Simulation summary

crystal & symmetry & method & result \\
\hline
Be19B2C9 & #186 & r²SCAN & r2SCAN full-QHA average linear CTE at 300 K 7.2 ppm/°C; degree of cancellation of the positive thermal expansivity contribution by negative-γ phonon modes at T = 300 K (r2SCAN meta-GGA) 0.00 % \\
Th3SbAs3 & #198 & r²SCAN+rVV10 & r2SCAN full-QHA average linear CTE at 300 K 9.4 ppm/°C; degree of cancellation of the positive thermal expansivity contribution by negative-γ phonon modes at T = 300 K (r2SCAN meta-GGA) 0.00 % \\
Sr6Mg23Zn & #225 & r²SCAN & r2SCAN full-QHA average linear CTE at 300 K 21.0 ppm/°C; degree of cancellation of the positive thermal expansivity contribution by negative-γ phonon modes at T = 300 K (r2SCAN meta-GGA) 4 %; (∂P/∂T)_V (high-T limit, r2SCAN) 1.78 MPa/K \\